First-principles data

formula	symmetry	theory	result
chalcopyrite BeGeN2	-	PET-OMat-S (machine-learned potential)	unit-cell volume 150.7 Å³; number of formula units Z 4; volume per atom 9.417 Å³
triclinic ordered KSbS0.5Te1.5	#1	PBEsol	cell volume 284.8 Å³; number of atoms in the cell 8
rhombohedral ordered ScIn0.5Ga0.5O3	#146	TPSS	unit-cell volume (hexagonal axes, 30 atoms) 348.8 Å³
trigonal Ti2S2Se	#164	PBE+D3(BJ)	conventional cell volume (Z = 1) 109.7 Å³
Si2Sn	P4/nmm	LDA	unit cell volume (6 atoms) 138.6 Å³; volume per atom 23.10 Å³
triclinic intermetallic AgPd5Al	#1	PBEsol	unit cell volume 102.6 Å³; number of atoms in the cell 7
hexagonal neodymium nickel boride (Nd3Ni13B2)	#191	BEEF-vdW	cell volume 245.0 Å³; number of atoms in the cell 18
cubic intermetallic HfZn	#221	r2SCAN	unit cell volume (Z = 1) 35.14 Å³
Sr2AsI	R-3m	PBEsol	unit cell volume (hexagonal axes, 12 atoms) 415.6 Å³
orthorhombic Cu5ZnP2BiAs	#38	PET-MAD-S 1.6 (machine-learned potential)	unit-cell volume 321.9 Å³; number of atoms in the cell 20; volume per atom 16.09 Å³
orthorhombic LiAgCu4Ga2S8	#38	PBEsol	cell volume 591.2 Å³; number of atoms in the cell 32
orthorhombic intermetallic Hf2MoTl	#65	PBEsol	volume of the unit cell (Z = 2) 157.8 Å³; volume per atom 19.72 Å³